First-principles data

| formula | space group | functional | remark | result |
|---|---|---|---|---|
| Ti2NiRhSb2 | #160 | r2SCAN+rVV10 | the magnetic order is undecided | magnetic moment 0.00 μB per formula unit |
| cubic BaFeO3 | Pm-3m | rSCAN | - | magnetic moment per formula unit 4.00 μB |
| chalcopyrite LiGaTe2 | #122 | r2SCAN | - | total spin moment per formula unit 0.00 μB |
| Mg5Be7As8 | Pm | r2SCAN+rVV10 | - | net magnetic moment 0.00 μB per formula unit |
| Ag5In2O6 | #162 | r2SCAN | - | net moment per formula unit 0.00 μB |
| ScPd15Cu4 | #123 | revTPSS | - | magnetic moment 0.00 μB/formula unit |
| La3Al2 | #71 | r2SCAN | - | total magnetic moment per formula unit 0.00 μB |
| PbBeF6 | #148 | PBEsol | - | magnetic moment per formula unit 0.00 μB |
| K4Pd(PO4)2 | #12 | HSE06 | - | magnetic moment 0.00 μB/formula unit |
| CuCo2Ni | #187 | r2SCAN | another spin order may be lower | total magnetic moment 4.28 μB/formula unit |
| MnP-type IrSi | Pnma | r2SCAN | - | total magnetic moment 0.00 μB/formula unit |
| (H3O)Ti2O3(HF)F3·2H2O | #2 | r2SCAN | - | total spin moment per formula unit 0.00 μB |
| Zr3Co3Zn2Hg | Amm2 | r2SCAN | another spin order may be lower | net moment 2.05 μB/formula unit |
| Na2NiO2 | #139 | PBE | other calculations of this phase find no net moment | total magnetic moment per formula unit 2.0 μB |
| TlYP2Se6 | P21 | r2SCAN+rVV10 | - | total magnetic moment per formula unit 0.00 μB |
| ZnTaNbO6 | P21212 | HSE06 | - | total magnetization 0.00 μB per formula unit |
| Li2Ge4S9 | Imm2 | r2SCAN+D4 | - | magnetic moment per formula unit 0.00 μB |
| Cd2AsP3 | #7 | r2SCAN+rVV10 | - | total spin moment 0.00 μB per formula unit |
| ZrAu2 | #139 | r2SCAN | the magnetic order is undecided | total spin moment per formula unit 0.00 μB |
| Sc2Zr3Ge4 | #62 | r2SCAN | the magnetic order is undecided | total magnetic moment per formula unit 1.2 μB |
| LuNiGe | #62 | PBE | - | total magnetic moment per formula unit 0.00 μB |
| CsNaHf2Ta32Bi4 | #99 | r2SCAN+rVV10 | - | magnetic moment 0.00 μB per formula unit |
| MnIn31As31Te | #160 | r2SCAN+rVV10 | - | magnetic moment 0.00 μB per formula unit |
| Ni2GaSi2 | P63/mmc | r2SCAN | - | net moment 0.00 μB/formula unit |
| Lu3Ir2Ge3 | #63 | r2SCAN | - | magnetic moment 0.00 μB/formula unit |
| La6In2O | #225 | r2SCAN | - | total magnetic moment per formula unit 0.00 μB |
| L12 HoAl3 | - | r2SCAN | 4f moments left out | total magnetic moment per formula unit 0.00 μB |
| Pt4Cu3Al | #229 | r2SCAN | - | total magnetic moment 0.00 μB/formula unit |
| BaThS5 | #47 | r2SCAN | - | magnetic moment 0.00 μB per formula unit |
| Cs2GaMoF6 | #225 | r2SCAN+U | - | total magnetic moment per formula unit 0.00 μB |
| rhombohedral LaFeO3 | #167 | MS-B86bl | other calculations of this phase find no net moment | total magnetization 4.52 μB per formula unit |
| Cs2KMoBr3Cl3 | Fmm2 | optPBE-vdW | another spin order may be lower | total magnetic moment 3.0 μB per formula unit |